DFT results

O3 Pb1 Zr1 (Cm), hole carriers by r²SCAN + SOC → highest power factor over relaxation time (300 K) 9.8 ×10¹⁰ W/(m K² s), highest power factor over relaxation time (600 K) 30 ×10¹⁰ W/(m K² s), highest power factor over relaxation time (900 K) 47 ×10¹⁰ W/(m K² s)
In2 P4 Sr3 (Pnnm), neutral point defect v_{Sr} by DFT-r2SCAN → change of the net moment by a vacancy 0.00 μB
Br1 K2 O1 Rb1 (P4/mmm) by r²SCAN+rVV10 → mean electron mass 0.39 m_e
Li2 O13 Ti6 (C2/m), point defect Tiᵢ, at the defect's most favorable μ limit by r²SCAN with HSE06 band edges (remark: further charges may be stable) → formation energy with Fermi level at valence band top (charge +2) -4.97 eV, formation energy with Fermi level at valence band top (charge +1) -0.48 eV